## NiCa2As2 in Cmc2_1, No. 36
r²SCAN results
field gradient Vzz (Ni): -5.48 ×10²¹ V/m²
field gradient's asymmetry (Ni): 0.36
quadrupole coupling size (Ni): 21.4 MHz
highest NQR line (Ni): 11.0 MHz

## C13H16I2N4O in P-1
r2SCAN+rVV10 results
field gradient Vzz (O): -14.3 ×10²¹ V/m²
field gradient's asymmetry (O): 0.38
quadrupole coupling size (O): 8.87 MHz
highest NQR line (O): 2.59 MHz

## EuLu2Po4 in P2/m
r2SCAN+rVV10 results
field gradient Vzz (Eu): -4.20 ×10²¹ V/m²
field gradient's asymmetry (Eu): 0.35
quadrupole coupling size (Eu): 91.6 MHz
highest NQR line (Eu): 26.9 MHz

## thortveitite-type Mg2As2O7 in C2/m
r²SCAN results
field gradient Vzz (Mg): 1.24 ×10²¹ V/m²
field gradient's asymmetry (Mg): 0.31
quadrupole coupling size (Mg): 5.98 MHz
highest NQR line (Mg): 1.76 MHz
field gradient Vzz (As): 16.5 ×10²¹ V/m²
field gradient's asymmetry (As): 0.05

## Ta2GeB in P63/mmc
r²SCAN results
field gradient Vzz (Ta): -0.60 ×10²¹ V/m²
field gradient's asymmetry (Ta): 0.00
quadrupole coupling size (Ta): 46.1 MHz
highest NQR line (Ta): 9.87 MHz
field gradient Vzz (Ge): -12.9 ×10²¹ V/m²
field gradient's asymmetry (Ge): 0.00

## HfCuGa2 in Cmcm
r²SCAN results
field gradient Vzz (Hf): -6.20 ×10²¹ V/m²
field gradient's asymmetry (Hf): 0.62
quadrupole coupling size (Hf): 505 MHz
highest NQR line (Hf): 104 MHz
field gradient Vzz (Cu): -2.79 ×10²¹ V/m²
field gradient's asymmetry (Cu): 0.02

## La3P2O in Pnma
r²SCAN results
field gradient Vzz (O): -0.18 ×10²¹ V/m²
field gradient's asymmetry (O): 0.45
quadrupole coupling size (O): 0.113 MHz
highest NQR line (O): 0.033 MHz

## RhMn2N in R-3m, No. 166
r²SCAN results
field gradient Vzz (Mn): -2.64 ×10²¹ V/m²
field gradient's asymmetry (Mn): 0.18
quadrupole coupling size (Mn): 21.0 MHz
highest NQR line (Mn): 6.27 MHz
field gradient Vzz (Rh): 1.45 ×10²¹ V/m²
field gradient's asymmetry (Rh): 0.05

## In2(N2H6)F8·2H2O in P-1
r2SCAN+rVV10 results
field gradient Vzz (N): 8.44 ×10²¹ V/m²
field gradient's asymmetry (N): 0.14
quadrupole coupling size (N): 4.17 MHz
highest NQR line (N): 3.27 MHz
field gradient Vzz (In): -3.31 ×10²¹ V/m²
field gradient's asymmetry (In): 0.66

## InCu3Y2 in Fmmm, No. 69
r²SCAN results
field gradient Vzz (In): 14.3 ×10²¹ V/m²
field gradient's asymmetry (In): 0.20
quadrupole coupling size (In): 266 MHz
highest NQR line (In): 44.2 MHz

## Al3Cu2Ni in P4/mmm, No. 123
r²SCAN results
field gradient Vzz (Ni): 0.50 ×10²¹ V/m²
field gradient's asymmetry (Ni): 0.00
quadrupole coupling size (Ni): 1.97 MHz
highest NQR line (Ni): 0.987 MHz
field gradient Vzz (Cu): -0.57 ×10²¹ V/m²
field gradient's asymmetry (Cu): 0.00

## ZnAu4Nb in P4/mmm, No. 123
r²SCAN results
field gradient Vzz (Nb): 4.24 ×10²¹ V/m²
field gradient's asymmetry (Nb): 0.00
quadrupole coupling size (Nb): 32.8 MHz
highest NQR line (Nb): 5.47 MHz
field gradient Vzz (Zn): -0.71 ×10²¹ V/m²
field gradient's asymmetry (Zn): 0.00